Simulation summary

HSE06 run on hexagonal La2O3, v_La-mediated Sc_La diffusion, -3 charge state (remark: this method missed its lab check) finished: diffusion barrier in the (0 0 1) plane = 1.69 eV